First-principles data

Q: What does GGA-PBEsol give for tetragonal Ge2LaPt2?
A: The mass per unit volume is 11.75 g cm⁻³, the mean nearest-neighbour distance is 2.650 Å, the unit-cell parameter a is 4.381 Å, the c is 9.934 Å and the average nearest-neighbor distance at the 16-coordinate La site is 3.323 Å.

Q: What does r²SCAN with spin–orbit coupling give for B6HfO18Sr7 in R-3?
A: The spin splitting of the valence band is 0.00 meV, the spin-splitting coefficient αVB is 0.00 eV Å, the SOC-induced conduction-band spin splitting is 0.00 meV and the spin-splitting coefficient α for conduction electrons is 0.00 eV Å.

Q: What does r²SCAN give for PtSc2Sn2 in C2/m?
A: The worst-axis resistivity scaling figure of merit ρ0 × λ is 30.4 ×10⁻¹⁶ Ω m².

Task: estimate the r²SCAN result for B6BrO10Rb3 in R3m.
Answer: hole effective mass mh* in the (001) plane 5.1 m₀ and hole mass parallel to the c-axis 18 m₀